DFT results

DFT-PBEsol predicts that cubic BeHg3S4 (P-43m) has a unit cell volume of 177.3 Å³ and a number of atoms in the cell of 8.

SevenNet-l3i5 (machine-learned potential) gives tetragonal InNi3 (I4/mmm) a unit cell volume (8 atoms) of 104.0 Å³.

MACE-MPA-0 (machine-learned potential) predicts that monoclinic Pt5Ga (C2/m) has a unit cell volume of 185.3 Å³, a number of formula units Z of 2 and a volume per atom of 15.44 Å³.

DFT-PBEsol gives tetragonal MnFe3Co (I4mm) a unit cell volume (10 atoms) of 109.2 Å³.

DFT (r2SCAN) gives cubic Rb2AgBiBr6 (Fm-3m) a unit cell volume of 1435 Å³ and a number of formula units Z of 4.

EAM (force field) predicts that orthorhombic Fe2PtNi5 (Pmmm) has a unit cell volume of 90.36 Å³ and a number of formula units Z of 1.

DFT (r2SCAN) predicts that hexagonal MoAl3 (P6_3/mmc) has a unit cell volume (Z = 2) of 119.2 Å³ and a volume per atom of 14.90 Å³.

DFT (r2SCAN) gives orthorhombic Mn5SiC (Cmcm) a unit cell volume (56 atoms) of 625.5 Å³.